We ran r2SCAN meta-GGA on Ti2Ta2C3 (space group C2/m) and found that its mean Bader charge (Ti) is 1.48 e, its mean Bader charge (Ta) is 1.59 e and its mean Bader charge (C) is -2.05 e.

When KLaSiTe4 (space group P2_1) is calculated with r2SCAN+rVV10, the mean Bader charge (K) is 0.83 e, the mean Bader charge (La) is 1.75 e, the mean Bader charge (Si) is 0.93 e and the mean Bader charge (Te) is -0.88 e.